DFT results

formula	symmetry	case	theory	remark	result
trigonal LiBaPO<sub>4</sub> (lithium barium orthophosphate)	P31c, #159	hole carriers	r2SCAN+SOC	-	highest power factor over relaxation time (300 K) 13 ×10¹⁰ W/(m K² s); highest power factor over relaxation time (600 K) 21 ×10¹⁰ W/(m K² s)
tetragonal Sr<sub>2</sub>ZnN<sub>2</sub>	I4/mmm, #139	hole carriers	r2SCAN+SOC	The undoped crystal's own electrons and holes change the coefficient by 10 μV/K or more up to 10¹⁸ per cm³ at 900 K, and the second set's often at heavier doping and lower temperature too. Those values hang on the gap, and on giving electrons and holes the same relaxation time. r2SCAN usually makes a gap too narrow. HSE06 gives these bands a gap of 1.64 eV	highest power factor over relaxation time (300 K) 15 ×10¹⁰ W/(m K² s); highest power factor over relaxation time (600 K) 33 ×10¹⁰ W/(m K² s); highest power factor over relaxation time (900 K) 50 ×10¹⁰ W/(m K² s)
monoclinic SnHgCu<sub>2</sub>Te<sub>2</sub>S<sub>2</sub>	#5	hole transport	r2SCAN+SOC	The undoped crystal's own electrons and holes change the coefficient by 10 μV/K or more up to 10¹⁹ per cm³ at 300 K, up to 10²⁰ at 600 K and up to 10²⁰ at 900 K, and the second set's often at heavier doping and lower temperature too. Those values, of which some even have their sign reversed, hang on the gap, and on giving electrons and holes the same relaxation time. r2SCAN usually makes a gap too narrow. HSE06 gives these bands a gap of 0.51 eV	highest power factor over relaxation time (300 K) 12 ×10¹⁰ W/(m K² s); highest power factor over relaxation time (600 K) 38 ×10¹⁰ W/(m K² s); highest power factor over relaxation time (900 K) 60 ×10¹⁰ W/(m K² s)
cubic CdO (cadmium monoxide)	Pm-3m, #221	negative charge carriers (e⁻)	HSE06+SOC	-	highest power factor over relaxation time (300 K) 0.52 ×10¹⁰ W/(m K² s); highest power factor over relaxation time (600 K) 1.8 ×10¹⁰ W/(m K² s); highest power factor over relaxation time (900 K) 3.7 ×10¹⁰ W/(m K² s)
rhombohedral ZnPdF<sub>6</sub>	R-3, #148	negative charge carriers (e⁻)	HSE06+SOC	-	highest power factor over relaxation time (300 K) 21 ×10¹⁰ W/(m K² s); highest power factor over relaxation time (600 K) 35 ×10¹⁰ W/(m K² s); highest power factor over relaxation time (900 K) 39 ×10¹⁰ W/(m K² s)
monoclinic Li<sub>2</sub>B<sub>6</sub>O<sub>9</sub>F<sub>2</sub>	Cc, #9	negative charge carriers (e⁻)	HSE06+SOC	-	highest power factor over relaxation time (300 K) 3.4 ×10¹⁰ W/(m K² s); highest power factor over relaxation time (600 K) 9.3 ×10¹⁰ W/(m K² s); highest power factor over relaxation time (900 K) 15 ×10¹⁰ W/(m K² s)
monoclinic Au<sub>2</sub>SeS	Cm, #8	hole carriers	HSE06+SOC	-	highest power factor over relaxation time (300 K) 9.4 ×10¹⁰ W/(m K² s); highest power factor over relaxation time (600 K) 27 ×10¹⁰ W/(m K² s); highest power factor over relaxation time (900 K) 48 ×10¹⁰ W/(m K² s)
CdZnTeSe	Cc	electrons	HSE06+SOC	-	highest power factor over relaxation time (300 K) 1.3 ×10¹⁰ W/(m K² s); highest power factor over relaxation time (600 K) 3.7 ×10¹⁰ W/(m K² s); highest power factor over relaxation time (900 K) 6.5 ×10¹⁰ W/(m K² s)
Ag2InGaS4	I-4	holes	r2SCAN+SOC	The undoped crystal's own electrons and holes change the coefficient by 10 μV/K or more up to 10¹⁸ per cm³ at 900 K, and the second set's often at heavier doping and lower temperature too. Those values hang on the gap, and on giving electrons and holes the same relaxation time. r2SCAN usually makes a gap too narrow. HSE06 gives these bands a gap of 1.83 eV	highest power factor over relaxation time (300 K) 13 ×10¹⁰ W/(m K² s); highest power factor over relaxation time (600 K) 33 ×10¹⁰ W/(m K² s); highest power factor over relaxation time (900 K) 46 ×10¹⁰ W/(m K² s)
sylvanite AgAuTe<sub>4</sub>	-	negative charge carriers (e⁻)	HSE06+SOC	-	highest power factor over relaxation time (300 K) 11 ×10¹⁰ W/(m K² s); highest power factor over relaxation time (600 K) 34 ×10¹⁰ W/(m K² s); highest power factor over relaxation time (900 K) 57 ×10¹⁰ W/(m K² s)
Tl4GeS4	Cc	electrons	r2SCAN+SOC	-	highest power factor over relaxation time (300 K) 11 ×10¹⁰ W/(m K² s); highest power factor over relaxation time (600 K) 22 ×10¹⁰ W/(m K² s); highest power factor over relaxation time (900 K) 26 ×10¹⁰ W/(m K² s)
tetragonal AgCuZnSnSe<sub>4</sub>	I-4, #82	hole carriers	r2SCAN+SOC	The undoped crystal's own electrons and holes change the coefficient by 10 μV/K or more up to 10¹⁸ per cm³ at 300 K, up to 10¹⁹ at 600 K and up to 10²⁰ at 900 K, and the second set's often at heavier doping and lower temperature too. Those values, of which some even have their sign reversed, hang on the gap, and on giving electrons and holes the same relaxation time. r2SCAN usually makes a gap too narrow. HSE06 gives these bands a gap of 0.75 eV	highest power factor over relaxation time (with a coefficient of at least 100 microvolt per K, 300 K) 10 ×10¹⁰ W/(m K² s)
CdI2-type silicon(IV) sulfide	P-3m1, #164	hole carriers	r2SCAN+SOC	-	highest power factor over relaxation time (300 K) 63 ×10¹⁰ W/(m K² s); highest power factor over relaxation time (600 K) 130 ×10¹⁰ W/(m K² s); highest power factor over relaxation time (900 K) 170 ×10¹⁰ W/(m K² s)
In2GeTe	I-42d	electrons	r2SCAN+SOC	The undoped crystal's own electrons and holes change the coefficient by 10 μV/K or more up to 10¹⁸ per cm³ at 600 K and up to 10¹⁸ at 900 K, and the second set's often at heavier doping and lower temperature too. Those values hang on the gap, and on giving electrons and holes the same relaxation time. r2SCAN usually makes a gap too narrow. HSE06 gives these bands a gap of 0.36 eV	highest power factor over relaxation time (300 K) 0.44 ×10¹⁰ W/(m K² s); highest power factor over relaxation time (600 K) 1.6 ×10¹⁰ W/(m K² s); highest power factor over relaxation time (900 K) 4.4 ×10¹⁰ W/(m K² s)
enargite (Cu<sub>3</sub>AsS<sub>4</sub>)	-	hole carriers	r2SCAN+SOC	The undoped crystal's own electrons and holes change the coefficient by 10 μV/K or more up to 10¹⁸ per cm³ at 300 K, up to 10²⁰ at 600 K and up to 10²⁰ at 900 K, and the second set's often at heavier doping and lower temperature too. Those values, of which some even have their sign reversed, hang on the gap, and on giving electrons and holes the same relaxation time. r2SCAN usually makes a gap too narrow. HSE06 gives these bands a gap of 0.94 eV	highest power factor over relaxation time (300 K) 9.6 ×10¹⁰ W/(m K² s); highest power factor over relaxation time (600 K) 27 ×10¹⁰ W/(m K² s); highest power factor over relaxation time (900 K) 42 ×10¹⁰ W/(m K² s)
monoclinic Ge<sub>2</sub>Se<sub>3</sub>S	Cm, #8	negative charge carriers (e⁻)	r2SCAN+SOC	-	highest power factor over relaxation time (300 K) 3.0 ×10¹⁰ W/(m K² s); highest power factor over relaxation time (600 K) 9.3 ×10¹⁰ W/(m K² s); highest power factor over relaxation time (900 K) 19 ×10¹⁰ W/(m K² s)